{"formula": "La4Zn", "sg": "No. 139", "xc": "DFT-r2SCAN", "magnetic moment [μB per atom]": 0.21}